Computed values

r²SCAN run on MgAgAu2 (Fm-3m) finished: hull distance = 22 meV atom⁻¹, crystal binding energy relative to isolated atoms = 3.20 eV/atom, DOS(E_F) = 0.27 per eV per atom, γ_band = 2.52 mJ/(mol K²), crystal density = 12.5 g/cc, spin-orbit-corrected formation energy per atom = -0.337 eV/atom
r²SCAN run on BaCo₂P₄ (I4/mmm, #139) finished: hull distance = 69 meV atom⁻¹, crystal binding energy relative to isolated atoms = 4.26 eV/atom, DOS(E_F) = 0.47 per eV per atom, γ_band = 7.70 mJ/(mol K²), crystal density = 5.22 g/cc
r²SCAN+rVV10 run on PdBi₄ (P4/nbm, #125) finished: hull distance = 56 meV atom⁻¹, crystal binding energy relative to isolated atoms = 3.00 eV/atom, DOS(E_F) = 0.42 per eV per atom, γ_band = 5.00 mJ/(mol K²), crystal density = 11.27 g/cc, spin-orbit-corrected formation energy per atom = -0.051 eV/atom
r²SCAN+rVV10 run on BiIn₂Se₄ (Imma, #74) finished: hull distance = 87 meV atom⁻¹, crystal binding energy relative to isolated atoms = 3.17 eV/atom, DOS(E_F) = 0.24 per eV per atom, γ_band = 4.06 mJ/(mol K²), crystal density = 6.14 g/cc, spin-orbit-corrected formation energy per atom = -0.467 eV/atom
r²SCAN run on Ra4YIr3O12 (R-3m) finished: hull distance = 0.0 meV atom⁻¹, crystal binding energy relative to isolated atoms = 5.46 eV/atom, DOS(E_F) = 0.37 per eV per atom, γ_band = 17.4 mJ/(mol K²), crystal density = 9.64 g/cc, spin-orbit-corrected formation energy per atom = -2.201 eV/atom
r²SCAN run on Zr₃Co₈Al (R3m, #160) finished: hull distance = 65 meV atom⁻¹, crystal binding energy relative to isolated atoms = 5.12 eV/atom, DOS(E_F) = 0.93 per eV per atom, γ_band = 26.4 mJ/(mol K²), crystal density = 7.93 g/cc
r²SCAN run on La3PdO (Pnma) finished: hull distance = 29 meV atom⁻¹, crystal binding energy relative to isolated atoms = 5.30 eV/atom, DOS(E_F) = 0.74 per eV per atom, γ_band = 8.75 mJ/(mol K²), crystal density = 7.24 g/cc
r²SCAN run on SrPd₇Sb₂P₂ (C2/m, #12) finished: hull distance = 105 meV atom⁻¹, crystal binding energy relative to isolated atoms = 4.08 eV/atom, DOS(E_F) = 0.44 per eV per atom, γ_band = 12.5 mJ/(mol K²), crystal density = 8.33 g/cc, spin-orbit-corrected formation energy per atom = -0.545 eV/atom
r²SCAN run on SrMg₂Pd₂ (I4/mmm, #139) finished: hull distance = 29 meV atom⁻¹, crystal binding energy relative to isolated atoms = 3.26 eV/atom, DOS(E_F) = 0.34 per eV per atom, γ_band = 4.05 mJ/(mol K²), crystal density = 5.25 g/cc
r²SCAN run on Ag₃Bi₄O₁₂ (Im-3, #204) finished: hull distance = 35 meV atom⁻¹, crystal binding energy relative to isolated atoms = 3.44 eV/atom, DOS(E_F) = 0.24 per eV per atom, γ_band = 10.8 mJ/(mol K²), crystal density = 8.08 g/cc, spin-orbit-corrected formation energy per atom = -0.608 eV/atom
r²SCAN+rVV10 run on InTe₃ (Cmcm, #63) finished: hull distance = 79 meV atom⁻¹, crystal binding energy relative to isolated atoms = 2.73 eV/atom, DOS(E_F) = 0.35 per eV per atom, γ_band = 3.28 mJ/(mol K²), crystal density = 6.73 g/cc, spin-orbit-corrected formation energy per atom = -0.191 eV/atom
r²SCAN run on V₃Sb₄ (C2/m, #12) finished: hull distance = 0.0 meV atom⁻¹, crystal binding energy relative to isolated atoms = 3.70 eV/atom, DOS(E_F) = 0.20 per eV per atom, γ_band = 3.36 mJ/(mol K²), crystal density = 7.13 g/cc, spin-orbit-corrected formation energy per atom = -0.245 eV/atom